Computed values

Crystal; Symmetry; Method; Result
KCuZrTe3; Cmcm; r2SCAN+rVV10; "density 5.53 g/cm³; energy above competing phases -31 meV/atom; cohesive energy 4.04 eV/atom; states at Fermi level 0.05 per eV per atom"
TcRh; R-3m; DFT (PBEsol); "density 12.16 g/cm³; states at Fermi level 1.16 per eV per atom"
Sn3Ni2Li; P-6m2; DFT (PBEsol); "density 7.30 g/cm³; states at Fermi level 0.37 per eV per atom"
V4MnN5; R3m; DFT (r2SCAN); "density 6.42 g/cm³; cohesive energy 5.74 eV/atom; states at Fermi level 0.171 per eV per atom"